Simulation summary

crystal; space group; theory; energy spacing of the two uppermost valence bands [eV]
BaSiF6; Fm-3m; r2SCAN; 0.00